DFT results

When Zn3Cu2Mg [No. 194] is calculated with r2SCAN meta-GGA, the electrons per atom (filled shells, Cu 3d) is 9.8, the band centre from the Fermi level (filled shells, Cu 3d) is -3.52 eV, the electrons per atom (filled shells, Zn 3d) is 10 and the band centre from the Fermi level (filled shells, Zn 3d) is -7.89 eV. We ran r2SCAN meta-GGA on Ru5V2As [No. 55] and found that its shear modulus is 121 GPa, its Young's modulus is 316 GPa, its Poisson ratio is 0.31, its density is 10.5 g/cm³, its hydrostatic bulk modulus is 274 GPa and its universal anisotropy index is 1.3. When MnLi2RbCl6 [No. 1] is calculated with r2SCAN+U+rVV10, the magnetisation is 0.20 T. When Mg4IrPdIn2 [P-6m2] is calculated with vdW-DF3-opt1, the volume is 19.3 Å³ per atom. When InTa3C [No. 63] is calculated with r2SCAN meta-GGA, the nearest neighbours (Ta–C) is 2.11 Å and the nearest neighbours (Ta–In) is 2.84 Å. We ran r2SCAN meta-GGA on Rh5CoNb4 [No. 2] and found that its plasma frequency is 2.89 eV, its rms Fermi velocity is 2.61 ×10⁵ m/s, its resistivity times mean free path is 17.2 ×10⁻¹⁶ Ω m², its lowest plasma frequency is 2.32 eV, its highest plasma frequency is 3.64 eV and its resistivity times mean free path along best axis is 11.4 ×10⁻¹⁶ Ω m². When the Zn3V(111) surface [No. 123] (Zn3V-terminated, with Zn3V beneath) is calculated with r2SCAN meta-GGA, the tensile surface stress averaged over directions is 0.7 N/m. When IrY2O6 [No. 14] is calculated with r2SCAN meta-GGA, the energy above hull is 38 meV/atom, the cohesive energy is 6.07 eV/atom, the density is 6.60 g/cm³ and the formation energy with spin-orbit coupling is -2.478 eV/atom.